DFT results

When zincblende beryllium polonide(1 1 0) is calculated with HSE06, as a correction to r²SCAN+rVV10, the surface ionisation energy by HSE06 is 5.03 eV and the surface electron affinity by HSE06 is 2.82 eV.
We ran r²SCAN+rVV10 on amorphous 41.8Al2O3-50.7SiO2-7.5Y2O3 (mol%) (remark: a learned potential made the glass) and found that its electronic dielectric constant is 2.72 and its static dielectric constant is 7.63.
When the lanthanum yttrium scandium sulfide La2YScS4 (space group P2/m) is calculated with r²SCAN, the unscreened plasma energy of free electrons is 5.16 eV, the least unscreened plasma energy over polarisations is 5.02 eV, the lowest plasmon is 12.23 eV, the plasmonic quality −ε1/ε2 at 633 nm is 1.9, the sunlight absorbed by an opaque piece is 33 % and the daylight through a 10 nm film is 76 %.
When a Sc_Nb center (site 3 of 3) in pentaniobium trisilicide (Nb5Si3) (space group I4/mcm) (Sc doping level: 5%) is calculated with HISS, the density of states within about 0.4 eV of the Fermi level is 0.253 states/eV per atom.
When electrons in the conduction band of SrMo2O4(AsO4)2 (space group P2_1/c) is calculated with HSE06 + spin-orbit coupling, the Seebeck coefficient at 300 K (doping 1e+18 per cm³) is -676 μV/K, the Seebeck coefficient at 300 K (doping 1e+19 per cm³) is -478 μV/K, the Seebeck coefficient at 300 K (doping 1e+20 per cm³) is -282 μV/K and the Seebeck coefficient at 300 K (doping 1e+21 per cm³) is -104 μV/K.
When the tantalum aluminum carbide Ta2AlC (space group R3m) is calculated with r²SCAN, the colour CIELAB (L*) is 74, the colour CIELAB (a*) is 2, the colour CIELAB (b*) is 1 and the colour CIELAB (C*) is 2.
We ran HSE06 on a Sr_Ag center in silver zinc gallium sulfide AgZnGaS3 (space group Cm) and found that its transition level above valence band (+1/0) is 1.90 eV and its transition level below conduction band (+1/0) is 0.03 eV.
When the lutetium cobalt germanide LuCo6Ge6 (space group P6/mmm) is calculated with r²SCAN, the unscreened plasma energy of free electrons is 2.33 eV, the lowest plasmon is 19.07 eV, the sunlight absorbed by an opaque piece is 47 %, the daylight through a 10 nm film is 27 % and the mean interband ε2 from 800 to 2500 nm is 42.
We ran r²SCAN on SrRu2SiBi2 (space group P1) and found that its density is 8.50 g/cm³, its energy above competing phases is 82 meV/atom, its cohesive energy is 4.43 eV/atom and its states at Fermi level is 0.32 per eV per atom.
We ran r²SCAN+U on NiPd2O2(SeO4) (space group C2/c) and found that its volume is 11.3 Å³/atom.
We ran r²SCAN on Dy11Ni4In9 (space group Cmmm) and found that its mean Bader charge (Dy) is 1.34 e, its mean Bader charge (Ni) is -1.31 e and its mean Bader charge (In) is -1.06 e.
When AgCuCdSiSe4 (space group I-4) is calculated with PET-OMat-S (machine-learned potential), the elastic constant C44 is 26.16 GPa, the Poisson's ratio (Hill average) is 0.337, the longitudinal speed of sound in a polycrystal is 3.907 km/s, the transverse speed of sound in a polycrystal is 1.938 km/s and the elastic Debye temperature is 222.5 K.
Experimentally, ZnO (P63mc) has a band gap of 3.2 eV (wurtzite). We ran M06-SX on wurtzite zinc oxide (space group P6_3mc) and found that its theoretical band gap is 2.72 eV.
Experiment gives CaB2SnO6 (R-3) a refractive index of 1.66 (nordenskiöldine, at 589 nm, along c). We ran G0W0+BSE on CaB2SnO6 (space group R-3) and found that its binding energy of the lowest direct exciton is 0.825 eV, its energy of the lowest bright exciton is 6.260 eV and its refractive index at 589 nm with excitons is 1.806.
We ran PET-OMat-S (machine-learned potential) on ZnAl2GeN4 (space group I-42m) and found that its mean lattice thermal conductivity at 300 K is 62.34 W/(m K), its lattice thermal conductivity across the c axis at 300 K is 65.81 W/(m K), its lattice thermal conductivity along the c axis at 300 K is 55.41 W/(m K) and its mean lattice thermal conductivity at 300 K with a single isotope of each element is 68.13 W/(m K).
When CsTaOBrCl3 (space group P1) is calculated with rVV10, the formation energy is -2.04 eV/atom.